Task: estimate the RPBE result for the BaIn2(011) surface (space group Imma, No. 74).
Answer: adsorption energy of N by RPBE 0.72 eV